{"formula": "monoclinic Ca₂Ba₃Si₂N₆", "sg": "No. 15", "case": "C(N) center, Wyckoff position 8f (0.21, 0.09, 0.45), at the chemical potential limit most favorable to the defect", "xc": "r2SCAN with HSE06 band edges", "midgap formation energy [eV]": 1.87}
{"formula": "monoclinic Cd₃As₂O₈", "sg": "No. 14", "case": "Cdᵢ center, in the growth limit that most favours this defect", "xc": "r2SCAN with HSE06 band edges", "remark": "further charges may be stable", "midgap formation energy [eV]": -1.24}
{"formula": "orthorhombic Ga₆Ba₂O₁₁", "sg": "No. 58", "case": "V(O) center, 8h site at (0.18, 0.55, 0.16), under the most favorable growth conditions for the defect", "xc": "r2SCAN with HSE06 band edges", "remark": "further charges may be stable", "midgap formation energy [eV]": 0.07}
{"formula": "triclinic SrBi₆O₂₀P₄", "sg": "No. 2", "case": "Hᵢ center, in the growth limit that most favours this defect", "xc": "r2SCAN with HSE06 band edges", "midgap formation energy [eV]": 0.76}